Calculated properties

When Pt2 Ti1 Zn2 [C2/m, No. 12] is calculated with r2SCAN meta-GGA, the states at Fermi level with spin-orbit coupling is 0.46 per eV per atom and the cohesive energy with spin-orbit coupling is 4.24 eV/atom. We ran r2SCAN meta-GGA on Ba1 F6 Se1 [R$\bar{3}$m, No. 166] and found that its gap slope with pressure is -6.5 meV/GPa, its calculated gap slope with log volume is 0.29 eV, its calculated least direct gap slope with log volume is 0.16 eV and its hydrostatic bulk modulus is 44.6 GPa. When Ba2 Pd4 Sn3 [Cmce, No. 64] is calculated with r2SCAN meta-GGA, the plasma frequency is 3.09 eV, the rms Fermi velocity is 3.95 ×10⁵ m/s, the resistivity times mean free path is 22.5 ×10⁻¹⁶ Ω m², the lowest plasma frequency is 2.65 eV, the highest plasma frequency is 3.32 eV and the resistivity times mean free path along best axis is 19.7 ×10⁻¹⁶ Ω m². When Ba2 Cu5 Si4 [C2/m, No. 12] is calculated with r2SCAN meta-GGA, the colour CIELAB (L*) is 75, the colour CIELAB (a*) is 1, the colour CIELAB (b*) is 5 and the colour CIELAB (C*) is 5. We ran r2SCAN+rVV10 on H1 I2 Tb1 [R3m, No. 160] and found that its nearest neighbours (Tb–H) is 2.30 Å and its nearest neighbours (Tb–I) is 3.12 Å. When the Er1 H1 Se1(20$\bar{2}$1) surface [P$\bar{6}$m2, No. 187] is calculated with r2SCAN+rVV10, the surface energy is 1.36 J/m². When P6/mmm TiB2(10-11) on R-3m Bi2Te2S(0001) is calculated with r2SCAN+rVV10 (remark: this method failed a lab check: work of separation), the work of separation is 0.60 J/m². When a vacant oxygen site (Va$_{\mathrm{O}}$) in B5 Na1 O9 Pb1 [P2$_{1}$/c, No. 14] (4e site, x = 0.43, y = 0.63, z = 0.73, in the growth limit that most favours the defect) is calculated with r2SCAN with HSE06 band edges (remark: further charges may be stable), the formation energy with Fermi level at valence band top (charge +2) is -3.53 eV, the formation energy with Fermi level at valence band top (charge +1) is 0.24 eV and the formation energy with Fermi level at valence band top (charge 0) is 3.09 eV. When C1 S2 Y3 [Immm, No. 71] is calculated with r2SCAN meta-GGA, the electrons per atom (filled shells, Y 4d) is 2.0, the electrons per atom (filled shells, C 2p) is 3.4, the band centre from the Fermi level (filled shells, C 2p) is -2.18 eV, the electrons per atom (filled shells, S 3p) is 4.7 and the band centre from the Fermi level (filled shells, S 3p) is -5.10 eV. We ran a dielectric-dependent hybrid + SOC on the interface of CaSnO$_{3}$ with YLuO$_{3}$ grown on KTaO$_{3}$(001) and found that its hole barrier from the first layer into the second is -1.382 eV, its calculated first layer's gap is 4.827 eV and its calculated second layer's gap is 6.344 eV. We ran r2SCAN with HSE06 band edges on Li on Zn's site in Zn2BeO3 [Imm2] (remark: further charges may be stable) and found that its transition level above valence band (0/-1) is 0.77 eV and its transition level below conduction band (0/-1) is 2.81 eV. When a boron–tin defect pair (B$_{\mathrm{Ge}}$–Sn$_{\mathrm{Ge}}$) in zinc-blende SiGe [F$\bar{4}$3m, No. 216] (ordered alloy) is calculated with HSE06 hybrid DFT (remark: B_Ge–Sn_Ge(-1) can rearrange into a lower defect; shallow levels aren't counted), the only stable charge is -1 e. When Cu1 V1 [P4/mmm, No. 123] is calculated with r2SCAN meta-GGA, the formation energy is 0.16 eV per atom. When HgB4O7 [Pmn21] is calculated with r2SCAN meta-GGA, the hole mass (along c) is 1.8 m_e and the hole mass (along b) is 4.3 m_e. We ran r2SCAN meta-GGA on H6 Mg1 Na1 Rh1 [F$\bar{4}$3m, No. 216] and found that its electron density of states mass is 1.1 m_e, its effective density of conduction states at 300 K is 3e+19 per cm³, its distance to the next conduction band is 2.71 eV, its hole mass is 0.93 m_e, its hole density of states mass is 6.5 m_e and its effective density of valence states at 300 K is 4.2e+20 per cm³. We ran r2SCAN meta-GGA on Au12 Cr2 Mo1 [I4/m, No. 87] and found that its formation energy is 0.02 eV per atom.